Calculated properties

| formula | symmetry | theory | remark | total spin moment [μB per formula unit] |
|---|---|---|---|---|
| Cs2Mg3SnP4 | P-3m1 | HSE06 | - | 0.00 |
| Ga2GeTe4 | R-3m, #166 | r2SCAN+rVV10 | - | 0.00 |
| Fe8Co4GaGe3 | P-43m | AM05 | another spin order may be lower | 19.89 |
| VAu4 | I4/m, #87 | GGA-PBEsol | other calculations of this phase find no net moment | 1.85 |
| Y3B2 | Cmmm | r²SCAN | the magnetic order is undecided | 0.69 |
| BaLaFe2O6 | R32, #155 | PBEsol+U | another spin order may be lower | 9.0 |
| spinel ZnCo2S4 | - | r²SCAN | - | 0.00 |
| Ta10FeCo | I4/mmm, #139 | r²SCAN | another spin order may be lower | 1.35 |